{"formula": "Al3PdTa2", "sg": "P63/mmc", "xc": "DFT-r2SCAN", "theoretical Eg [eV]": 0.0}
{"formula": "HfGe/4H-SiC (000-1) interface", "xc": "r2SCAN with HSE06 band edges", "remark": "this method failed its lab check", "electron injection barrier [eV]": 1.12, "hole injection barrier [eV]": 2.01}
{"formula": "C6H5O4N3", "sg": "P-1", "case": "F on O's site", "xc": "the study of a defect in HSE06 (with r2SCAN+rVV10's lattice and size correction)", "acceptor transition level of the defect above the valence band maximum (HSE06) [eV]": 2.97, "depth of the deepest CTL from the closest band edge (HSE06 hybrid functional) [eV]": 0.91, "dopant donor ionisation energy from the conduction-band edge calculated with HSE06 [eV]": 2.48}
{"formula": "Mg2Pd", "sg": "I4/mcm", "xc": "DFT-PBEsol", "softest optical mode frequency at q = 0 (negative if unstable) [cm^-1]": 109.6, "ρph(300 K) in the ab plane [μΩ·cm]": 6.248, "phonon-induced electrical resistivity in the c direction at 300 K [μΩ·cm]": 12.37, "electron-phonon coupling parameter": 0.194, "conduction-electron mean free path at 300 K [nm]": 20.70}
{"formula": "TiWB2", "sg": "Amm2", "case": "(100) surface", "xc": "DFT-r2SCAN", "specific surface energy [J m-2]": 3.7}
{"formula": "R3m KNO3 (11-20)/Fm-3m BaSe (100) interface", "xc": "r2SCAN+rVV10", "separation work [J m-2]": 0.348, "d_min (film–substrate) [Å]": 2.75, "interface dipole barrier [eV]": -0.334}
{"formula": "Pt2Sb2Sr", "sg": "P4/nmm", "xc": "DFT-r2SCAN", "remark": "has imaginary modes", "frequency of the most unstable phonon mode [cm^-1]": -48, "largest phonon frequency in the Brillouin zone [cm^-1]": 187}
{"formula": "GaInPSb", "sg": "P3m1", "case": "(0001) biaxial strain, ε = -1%", "xc": "DFT-r2SCAN", "remark": "without LO-TO splitting", "highest optical phonon frequency at Γ [cm^-1]": 312}
{"formula": "YSnTe3", "sg": "C2/m", "xc": "r2SCAN+rVV10", "imaginary dielectric function ε2 (interband only) at 0.5 eV": 1.2, "imaginary dielectric function ε2 (interband only) at 0.75 eV": 1.6, "imaginary dielectric function ε2 (interband only) at 1 eV": 2.3, "imaginary dielectric function ε2 (interband only) at 1.25 eV": 4.5, "imaginary dielectric function ε2 (interband only) at 1.5 eV": 6.9, "imaginary dielectric function ε2 (interband only) at 2 eV": 14}
{"formula": "Bi4I2Ru", "sg": "I4/m", "xc": "r2SCAN+rVV10", "vibrational Helmholtz free energy at 50 K [meV per atom]": 14, "vibrational Helmholtz free energy at 100 K [meV per atom]": 4, "vibrational Helmholtz free energy at 200 K [meV per atom]": -31, "vibrational Helmholtz free energy at 298 K [meV per atom]": -78, "vibrational Helmholtz free energy at 600 K [meV per atom]": -267, "vibrational Helmholtz free energy at 1000 K [meV per atom]": -577}
{"formula": "BrCl5Cs2Ge", "sg": "I4mm", "xc": "DFT (LDA)", "remark": "doubtful", "hole effective mass mh* harmonically averaged over directions [m0]": 1.440}
{"formula": "Be2Cl6GaK", "sg": "C2/c", "xc": "r2SCAN+rVV10", "formation energy relative to the convex hull [meV per atom]": 74, "atomization energy per atom [eV per atom]": 3.59, "mass density [g/cm3]": 2.45}